{"formula": "Np₂OF₈", "sg": "Immm", "xc": "r2SCAN+rVV10 shifted to the HSE06 gap", "refractive index at long wavelengths": 1.63, "electronic permittivity": 2.67, "refractive index at 589 nm": 1.66, "birefringence at long wavelengths": 0.261, "birefringence at 589 nm": 0.281, "Abbe number": 34}
{"formula": "AgNiSb₂", "sg": "P3̄m1", "xc": "DFT-r2SCAN", "electrons per atom (filled shells, Ni 3d)": 8.9, "band centre from the Fermi level (filled shells, Ni 3d) [eV]": -2.23, "electrons per atom (filled shells, Ag 4d)": 9.8, "band centre from the Fermi level (filled shells, Ag 4d) [eV]": -5.15, "electrons per atom (filled shells, Sb 5s)": 1.8, "band centre from the Fermi level (filled shells, Sb 5s) [eV]": -9.61}
{"formula": "Y2RhCu", "sg": "P21/m", "xc": "DFT-r2SCAN", "shear modulus [GPa]": 23.0, "Young's modulus [GPa]": 63.2, "Poisson ratio": 0.37, "density [g/cm³]": 6.68, "hydrostatic bulk modulus [GPa]": 80.2, "universal anisotropy index": 1.5}
{"formula": "Mn3B7O13Br", "sg": "F-43c", "xc": "r2SCAN+U", "remark": "has imaginary modes; without LO-TO splitting", "highest zone-center phonon [cm-1]": 1236}
{"formula": "SrMoN3", "sg": "P1", "case": "N vacancy, site 1a at 0.65 0.38 0.68, in equilibrium with the phases into which the crystal would decompose", "xc": "r2SCAN with HSE06 band edges", "remark": "further charges may be stable", "formation energy with Fermi level at valence band top (charge +1) [eV]": -1.37}
{"formula": "HgIn3F3", "sg": "P21/m", "xc": "r2SCAN+rVV10", "states at the Fermi level [per eV per atom]": 0.27}
{"formula": "Ta₃GdO₉", "sg": "C2/m", "xc": "DFT-r2SCAN", "rms displacement at 298 K (Gd, a) [Å]": 0.081, "rms displacement at 298 K (Gd, b) [Å]": 0.064, "rms displacement at 298 K (Gd, c) [Å]": 0.062, "rms displacement at 298 K (Ta, a) [Å]": 0.054, "rms displacement at 298 K (Ta, b) [Å]": 0.057, "rms displacement at 298 K (Ta, c) [Å]": 0.055}
{"formula": "θ-Al₂O₃", "case": "defect pair of a H interstitial and a vacancy on the Al sublattice", "xc": "DFT-r2SCAN", "remark": "v_Al–H_i(-4) may not be converged; v_Al(-3) may not be converged", "binding energy (positive if they attract) (v_Al(-3) + H_i(-1) → v_Al–H_i(-4)) [eV]": -0.78}
{"formula": "CsCl-type LaIn", "sg": "Pm-3m", "xc": "HSEsol", "density of states within about 0.2 eV of the Fermi level [states/eV per atom]": 0.348, "mean Fermi velocity [10⁵ m/s]": 4.484}
{"formula": "NaCaFe2Si4O12", "sg": "P1", "xc": "r2SCAN+U", "formation energy [eV/atom]": -2.79}
{"formula": "SnPb₄Se₂Te₃", "sg": "Imm2", "case": "+1.5% isotropic strain within the (010) plane", "xc": "PET-OMat-S (machine-learned potential)", "volume [Å³/atom]": 33.7}
{"formula": "Al₂Te₂Se", "sg": "Imm2", "xc": "r2SCAN and r2SCAN+rVV10", "highest polar longitudinal frequency [cm-1]": 413}
{"formula": "Zr₆MgO₁₂", "sg": "R3̄", "xc": "DFT-r2SCAN", "mean Bader basin volume (Mg) [Å³]": 4.6, "mean Bader basin volume (Zr) [Å³]": 10.7, "mean Bader basin volume (O) [Å³]": 12.9}
{"formula": "double perovskite DyBa₂SbO₆", "xc": "DFT-r2SCAN", "highest phonon frequency [cm-1]": 764, "mean phonon frequency [cm-1]": 291, "Debye temperature of the mean phonon frequency [K]": 559, "widest phonon gap [cm-1]": 116}
{"formula": "film of hexagonal thulium(101̄1) on rhombohedral barium hexafluorogermanate (112̄0)", "xc": "r2SCAN+rVV10", "shortest distance across [Å]": 2.06, "interface dipole [eV]": 0.404}
{"formula": "4Hc-TaSe₂", "sg": "P6₃mc", "xc": "rVV10", "density of states within about 0.4 eV of the Fermi level [states/eV per atom]": 0.689}